Simulation summary

ordered In0.5Ga0.5Se0.5Te0.5 (Cm), sheet, 1L nanosheet
functional: PBE+D3(BJ)
cleavage energy: 0.31 J/m2